First-principles data

Within HSE, C1 Hf1 N3 Nb3 (Pm-3m) is found to have a unit cell volume (Z = 1) of 87.21 Å³.

Within HSE, RuNiCu3Al5 (P4mm) is found to have a unit cell volume (Z = 1) of 129.7 Å³.

RbLa2F7 (P63/mmc) was studied in r²SCAN, where its unit cell volume equals 372.2 Å³, its number of atoms in the cell equals 20 and its volume per atom equals 18.61 Å³.

Lu2 Te4 Yb1 (C2/m) was studied in r2SCAN+rVV10, where its unit cell volume (Z = 2) equals 460.3 Å³.

Within r²SCAN, ordered MgSe0.25Te0.75 (I-42m) is found to have a unit cell volume (16 atoms) of 506.5 Å³ and a volume per atom of 31.66 Å³.

Within GGA-PBEsol, Au1 Pd1 Sn8 (C222) is found to have a unit cell volume (Z = 2) of 512.5 Å³.

Within r2SCAN+rVV10, K1 Rb1 S1 (F-43m) is found to have a unit cell volume of 429.8 Å³ and a number of formula units Z of 4.

gamma-TiAl was studied in DFT-LDA, where its unit cell volume (Z = 1) equals 30.63 Å³.

Nb1 O6 Sn1 Sr2 (I4/m) was studied in PET-OMat-S (machine-learned potential), where its unit cell volume equals 281.4 Å³ and its number of atoms in the cell equals 20.

Se1 Te1 Ti2 (P-6m2) was studied in SevenNet-l3i5 (machine-learned potential), where its unit cell volume equals 77.16 Å³ and its number of formula units Z equals 1.

H5 Li2 Ni1 (P4/mmm) was studied in r²SCAN, where its unit cell volume (8 atoms) equals 63.76 Å³ and its volume per atom equals 7.970 Å³.

Within GGA-PBEsol, double perovskite Ba2ZnWO6 is found to have a unit cell volume of 529.3 Å³ and a number of formula units Z of 4.

Co1 Rh3 Sc2 Sn2 (Fmmm) was studied in r²SCAN, where its unit cell volume (32 atoms) equals 515.2 Å³.

HfZrSi2O8 (I-4) was studied in MACE-MPA-0 (machine-learned potential), where its unit cell volume equals 242.3 Å³, its number of atoms in the cell equals 24 and its volume per atom equals 10.09 Å³.

Within PET-OMAD-S+D3(BJ) (machine-learned potential), Ag2HgSnS4 (I-42m) is found to have a unit cell volume of 370.3 Å³ and a number of atoms in the cell of 16.

Within r²SCAN, Mn3 Zn11 (Immm) is found to have a unit cell volume of 411.0 Å³ and a number of formula units Z of 2.